formula	space group	system	functional	remark	result
CrMnS4	No. 10	-	r2SCAN+rVV10	-	plasma frequency 2.56 eV; rms Fermi velocity 3.55 ×10⁵ m/s; resistivity times mean free path 28.2 ×10⁻¹⁶ Ω m²; lowest plasma frequency 2.29 eV; highest plasma frequency 2.83 eV; resistivity times mean free path along best axis 22.3 ×10⁻¹⁶ Ω m²
tetragonal YC2	-	-	r²SCAN	-	bulk modulus 120 GPa
SnPd9Mg2	No. 107	-	r²SCAN	-	absorption of a small sphere in water (400 to 700 nm) 17 μm²/μm³; absorption of a small sphere in water (700 to 1350 nm) 4.0 μm²/μm³
non-crystalline Al2SiO5	-	P at the Si position, mean over sites, Fermi level at the valence band's top, against black P and Si	r²SCAN	the same calculation in HSE06 failed its lab check; a learned potential made the glass	formation energy (charge +1) 0.20 eV; formation energy (charge 0) 4.13 eV; formation energy (charge -1) 6.50 eV
TiCuTlTe3	No. 11	-	r2SCAN+rVV10	-	energy above hull 0.0 meV/atom; cohesive energy 3.70 eV/atom; density 7.16 g/cm³; formation energy with spin-orbit coupling -0.519 eV/atom
Rh4SbAs3	Pm	-	r²SCAN	-	nearest neighbours (Rh–As) 2.40 Å; nearest neighbours (Rh–Sb) 2.59 Å
Al3La9O2	No. 164	-	r²SCAN	-	colour CIELAB (L*) 82; colour CIELAB (a*) 1; colour CIELAB (b*) 1; colour CIELAB (C*) 1
TiGe	No. 63	-	PBEsol+DMFT	-	largest lasting moment of a d shell in the paramagnet 0.097 μB; largest instantaneous moment of a d shell 1.644 μB; mass enhancement of the quasiparticles 1.170
NbW3	Pm-3n	-	r²SCAN	-	density 16.02 g/cm³; energy above competing phases 250 meV/atom; cohesive energy 7.40 eV/atom; states at Fermi level 0.73 per eV per atom
B2 CoAl	Pm-3m	-	vdW-DF2	-	net magnetic moment 0.00 μB/atom
Co2MnSi0.75Sn0.25	Fm-3m	random alloy	r²SCAN	-	volume 11.4 Å³/atom
Nb2CTeS	No. 156	-	r²SCAN	-	electron phonon coupling lambda 0.47; three lowest branches share of lambda 23 %; superconducting temperature 1.2 K; superconducting temperature anisotropic 1.3 K; superconducting temperature by McMillan's formula 1.3 K; superconducting temperature by Allen and Dynes formula 1.3 K
ZnBa3O4	No. 167	-	HSE	-	calculated smallest direct gap 3.493 eV; hole mass (harmonic mean over directions) 1.044 m_e
Cu2Zn3V	No. 123	-	PET-MAD-S 1.6 (machine-learned potential)	-	shear modulus (Hill average) 45.98 GPa; Young's modulus (Hill average) 122.9 GPa; elastic constant C11 196.7 GPa; elastic constant C12 61.23 GPa; elastic constant C13 114.4 GPa; elastic constant C33 155.6 GPa
BiCaO3	No. 14	-	r²SCAN	-	energy above hull 20 meV/atom; cohesive energy 4.57 eV/atom; density 6.87 g/cm³; formation energy with spin-orbit coupling -1.899 eV/atom
C15 Cu2Mg	-	-	r²SCAN	-	plasma frequency 7.85 eV; rms Fermi velocity 9.40 ×10⁵ m/s; resistivity times mean free path 7.96 ×10⁻¹⁶ Ω m²
FeMnTaGe	No. 216	-	r²SCAN	-	highest phonon frequency 350 cm-1; highest longitudinal phonon frequency at gamma 348 cm-1; mean phonon frequency 219 cm-1; Debye temperature of the mean phonon frequency 421 K; widest phonon gap 0 cm-1; zero point energy 40.8 meV/atom
CuRbC2	No. 123	-	r²SCAN	doubtful	hole mass (harmonic mean over directions) 0.992 m_e
CdSr2AsP	No. 36	-	r2SCAN+rVV10	-	distance to the next valence band 0.12 eV
P63/mmc Ru(10-10)/F-43m HfPdSn(110) stack	-	-	r2SCAN+rVV10	this method failed a lab check: work of separation	work of separation 4.24 J/m²
PtSbP	P213	-	r²SCAN	-	field gradient Vzz (Sb) 10.9 ×10²¹ V/m²; field gradient's asymmetry (Sb) 0.00; quadrupole coupling size (Sb) 143 MHz; highest NQR line (Sb) 42.8 MHz; field gradient Vzz (P) 1.49 ×10²¹ V/m²; field gradient's asymmetry (P) 0.00
AlWTaTi	No. 216	-	PET-MAD-S 1.6 (machine-learned potential)	-	shear modulus (Hill average) 56.95 GPa; Young's modulus (Hill average) 152.2 GPa; elastic constant C11 193.1 GPa; elastic constant C12 135.2 GPa; elastic constant C44 89.37 GPa; Poisson's ratio (Hill average) 0.336
Al2NiTm	No. 63	-	r²SCAN	-	elastic constant (C44) 75.2 GPa; elastic constant (C55) 113 GPa; elastic constant (C66) 62.8 GPa
Ru3ScB	No. 221	-	r²SCAN	-	shear modulus 95 GPa; Young's modulus 249 GPa